r2SCAN+rVV10 with HSE06 band edges run on PbSe(100) (Fm-3m)/SrZrN2(10-14) (R-3m) interface finished: valence offset (film less substrate) = 0.245 eV, conduction offset (film less substrate) = -0.592 eV
r2SCAN+rVV10 with HSE06 band edges run on KBr(100) (Fm-3m)/Ca4Sb2O(001) (I4/mmm) interface finished: valence offset (film less substrate) = -3.63 eV, conduction offset (film less substrate) = 0.520 eV
r2SCAN+rVV10 with HSE06 band edges run on SrBi2Ta2O9(100) (Cmc2_1)/Si3Ge(110) (P-4m2) [diamond structure (100)] interface finished: valence offset (film less substrate) = -3.02 eV, conduction offset (film less substrate) = -0.11 eV
r2SCAN+rVV10 with HSE06 band edges run on P-3m1 Ho2O2Se(01-11) on P4/nmm SnO(001) (remark: 4f levels left out) finished: valence offset (film less substrate) = -0.55 eV, conduction offset (film less substrate) = 2.17 eV
r2SCAN+rVV10 with HSE06 band edges run on P42/nmc ZrO2(101) on P-3m1 Tm2O2S(0001) (remark: 4f levels left out) finished: valence offset (film less substrate) = -1.18 eV, conduction offset (film less substrate) = 0.385 eV
r2SCAN+rVV10 with HSE06 band edges run on SrZrO3(001) (Pnma)/LaYO3(100) (Pnma) interface finished: valence offset (film less substrate) = -0.504 eV, conduction offset (film less substrate) = -1.56 eV
r2SCAN+rVV10 with HSE06 band edges run on ZnPdF6(01-12) (R-3)/Al2O3(01-12) (R-3c) interface finished: valence offset (film less substrate) = -0.599 eV, conduction offset (film less substrate) = -4.89 eV
r2SCAN+rVV10 with HSE06 band edges run on HfO2(11-1) (P2_1/c)/InGaSb2(100) (P-4m2) [zincblende (110)] interface finished: valence offset (film less substrate) = -3.32 eV, conduction offset (film less substrate) = 2.24 eV